DFT results

DFT-LDA predicts that InGaSbAs (P4/nmm, no. 129) (remark: doubtful) has a density of states within about 0.4 eV of the Fermi energy of 0.385 states/eV per atom. Experimentally, NpSn3 (AuCu3 type, Pm-3m) has an ordered moment of 0.29 μB (for Np, from Mössbauer effect, not neutrons). HISS gives NpSn3 (P4/mmm, no. 123) a density of states within about 0.4 eV of the Fermi energy of 0.383 states/eV per atom and a maximum site-projected spin moment of 3.844 Bohr magnetons. DFT (PBEsol) predicts that Yb2Pd3Ir (R-3m) (remark: doubtful: two programs disagree under PBEsol) has a density of states within about 0.4 eV of the Fermi energy of 5.196 states/eV per atom and an excess enthalpy over a mechanical mixture of Fd-3m YbIr2 and Fd-3m YbPd2 of 49.62 meV atom⁻¹. GAM predicts that Ba2BiAs5 (Cm, no. 8) has a density of states within about 0.4 eV of the Fermi energy of 0.159 states/eV per atom.